Computed values

Task: estimate the DFT (r2SCAN) result for Ca2LaCu9 in R-3m.
Answer: Ca 3d PDOS at EF (states/eV/Ca atom) 0.59, La 5d PDOS at EF (states/eV/La atom) 1.35, La 4f PDOS at EF (states/eV/La atom) 0.10 and Cu 3d PDOS at EF (states/eV/Cu atom) 0.12

Task: estimate the hybrid DFT (HSE06) result for Td-tungsten ditelluride.
Answer: ΔHf -0.2 eV/atom
In experiments on it, the formation enthalpy is -38 kJ/mol (single crystal, 298.15 K, fluorine combustion calorimetry).

Task: estimate the r2SCAN+U result for BaLaMnNbO6 in P1.
Answer: maximum spin moment within an atomic sphere 4.20 μ_B

Q: What does r2SCAN+rVV10 give for Cs3SnBr7 in P4/mbm?
A: The atomic volume is 38 Å³/atom.

Q: What does r2SCAN+rVV10 give for CrTe2 (chromium ditelluride) in Cmce?
A: The Vzz(Cr) is -0.42 ×10²¹ V/m², the EFG asymmetry (Cr) is 0.78, the Cr NQCC (absolute value) is 1.51 MHz, the highest nuclear quadrupole resonance frequency of chromium is 0.827 MHz, the Vzz(Te) is -5.83 ×10²¹ V/m² and the EFG asymmetry (Te) is 0.01.

Q: What does DFT (r2SCAN) give for a dilute substitutional boron impurity at the nitrogen site (BN) in MoN (molybdenum mononitride) in P6_3/mmc (remark: with a chemical potential of -1.09 eV for the replaced atom)?
A: The solution energy referenced to the solute's elemental chemical potential is -0.98 eV.

Q: What does DFT (PBEsol) give for PdAuSn4 in P4/mmm?
A: The intrinsic resistivity at 300 K is 16 μΩ·cm.

Task: estimate the DFT (r2SCAN) result for LaAg5F8 in I-4m2.
Answer: electron Fröhlich parameter αe 3.25, Eb (electron polaron) 116 meV, polaronic electron mass 1.1 mₑ, hole Fröhlich coupling constant 12.0 and effective LO phonon energy ħω_LO 34 meV

Task: estimate the DFT (r2SCAN) result for Ca2MgPd3Ge4 in P-4m2.
Answer: Mg NQCC (absolute value) 0.632 MHz and highest nuclear quadrupole resonance frequency of magnesium 0.189 MHz

Q: What does DFT (r2SCAN) give for TiCrGaC in P-3m1?
A: The Ti 3d PDOS per atom integrated over occupied states is 2.8, the mean energy of the filled titanium 3d states measured from the Fermi level is -2.39 eV, the Cr 3d PDOS per atom integrated over occupied states is 4.9, the mean energy of the filled chromium 3d states measured from the Fermi level is -2.49 eV, the Ga 4s PDOS per atom integrated over occupied states is 1.2 and the mean energy of the filled gallium 4s states measured from the Fermi level is -6.07 eV.

Q: What does DFT (r2SCAN) give for PdPtCuAl in F-43m?
A: The color coordinate L* is 80, the CIELAB a* (+ red, − green) is 0.00, the color parameter b* is 10 and the CIE 1976 a,b chroma is 10.

Q: What does r2SCAN+rVV10 give for C14H20N2O10 in P-1?
A: The elastic tensor component C44 is 10.3 GPa, the elastic tensor component C55 is 12.7 GPa, the elastic tensor component C66 is 11.8 GPa, the elastic tensor component C14 is 3.2 GPa, the elastic tensor component C15 is -0.1 GPa and the elastic tensor component C16 is 5.7 GPa.

Q: What does r2SCAN+rVV10 give for W(110) on B-ended Ta2B(001) (CuAl2 structure)?
A: The ideal work of separation (W_sep) is 6.11 J/m^2, the effective work of adhesion min(W_sep, 2γ_metal) is 6.11 J/m^2, the equilibrium contact angle is 56 ° and the interlayer distance at the interface is 1.38 Å.

Task: estimate the r2SCAN with HSE06 band edges result for a substitutional magnesium impurity at the copper site (MgCu) in cubic copper nitride (in equilibrium with the competing phases the host would decompose into) (remark: further charges may be stable).
Answer: formation energy at the VBM for charge state 0 0.81 eV

Task: estimate the r2SCAN+rVV10 result for Ca4SbTe2I in I4/mmm.
Answer: Sb 5s PDOS per atom integrated over occupied states 1.8, occupied Sb 5s band center relative to the valence band maximum -7.81 eV, Sb 5p PDOS per atom integrated over occupied states 5.0, occupied Sb 5p band center relative to the valence band maximum -0.69 eV, Te 5s PDOS per atom integrated over occupied states 1.8 and occupied Te 5s band center relative to the valence band maximum -10.57 eV

Q: What does DFT (PBEsol) give for CoFe2 in Cmcm (remark: doubtful)?
A: The ΔHf is 0.0 eV/atom.